Simulation summary

compound	space group	theory	result
MgNiCm₂O₆	#148	r2SCAN+U	total magnetization 0.00 μB per formula unit
Y₆CmO₁₂	#148	r²SCAN	total magnetization 4 μB per formula unit; μ0M 0.18 T
FeCmTeO₆	#163	r2SCAN+U	total magnetization 2 μB per formula unit; μ0M 0.20 T
Cm3Os2O10	P-1	r²SCAN	total magnetization 0.00 μB per formula unit